At the GAM level, Li2LaAlO4 [I-42m, tetragonal] shows a cell volume of 188.7 Å³ and a number of atoms in the cell of 16.

At the r²SCANh level, CoTe7S7O29(SO3) [P1] shows a cell volume of 716.6 Å³ and a number of atoms in the cell of 48.

According to r2SCAN, langbeinite-type Rb2Mg2W3O12 has a cell volume (Z = 4) of 1270 Å³ and a volume per atom of 16.71 Å³.

At the r²SCAN+U level, Mn3O2F6 [P-1, triclinic] shows a cell volume (Z = 2) of 249.7 Å³.

At the r²SCAN+rVV10 level, Sr2GeS4 [Ama2, orthorhombic] shows a cell volume of 710.9 Å³, a number of formula units Z of 4 and a volume per atom of 25.39 Å³.

According to PBEsol, CrAsTe [Pca21, orthorhombic] has a cell volume of 247.8 Å³ and a number of atoms in the cell of 12.

According to r2SCAN, Ho3NiSi2 [Pnma] has a cell volume of 510.7 Å³, a number of atoms in the cell of 24 and a volume per atom of 21.28 Å³.

According to r2SCAN, TaVAl2 [P4/mmm, tetragonal] has a cell volume of 61.76 Å³, a number of atoms in the cell of 4 and a volume per atom of 15.44 Å³.

At the SevenNet-0 (machine-learned potential) level, In2GaPAs2 [I-4m2, tetragonal] shows a cell volume of 317.2 Å³ and a number of atoms in the cell of 12.

At the RPBE level, Mn4Nb2O9 [P-3c1, trigonal] shows a cell volume of 363.6 Å³, a number of formula units Z of 2 and a volume per atom of 12.12 Å³.

At the r2SCAN level, lithium cesium chromate (CsLiCrO4) [F-43m, cubic] shows a cell volume (Z = 4) of 534.2 Å³ and a volume per atom of 19.08 Å³.

At the PET-MAD-S 1.6 (machine-learned potential) level, NbMoS4 [Pmn21] shows a cell volume (Z = 2) of 225.2 Å³.

According to r2SCAN, LiCuIn2Se2S2 [C2, monoclinic] has a cell volume (16 atoms) of 376.8 Å³.

According to PBEsol, FeRu2B3 [R32, rhombohedral] has a cell volume (hexagonal axes, Z = 3) of 168.0 Å³.

According to PET-OMAD-S (machine-learned potential), InGa2BSb4 [R3m, rhombohedral] has a cell volume (hexagonal axes) of 648.9 Å³ and a number of formula units Z of 3.

According to r²SCAN+U, CoSnWO6 [P42nm, tetragonal] has a cell volume (Z = 2) of 205.7 Å³.